formula	space group	system	theory	result	experimental value
zirconium niobium carbide ZrNbC2	P4/mmm	(1+1) SL	DFT-r2SCAN	resistivity from phonons at 300 K (in the basal plane) 31.39 μΩ cm; resistivity from phonons at 300 K (along c) 20.10 μΩ cm; electron-phonon coupling constant λ 0.807; electrons' mean free path at 300 K 4.503 nm	Zr0.5Nb0.5C (alloy, Fm-3m): resistivity 68 μΩ cm (before irradiation)
CaI2 (calcium iodide)	Fd-3m	-	DFT-r2SCAN	electronic permittivity by r2SCAN 3.49	-
potassium copper telluride KCu3Te2	R-3m	non-spin-polarized	HSE06+D3	computed least direct gap 1.23 eV; density 6.22 g/cm³	-
Li2CuO2 (lithium cuprate)	Immm	-	r2SCAN+rVV10	density 3.79 g/cm³; energy above competing phases -28 meV/atom; cohesive energy 4.19 eV/atom	density 3.68 g/cm³ (single crystal, X-ray diffraction)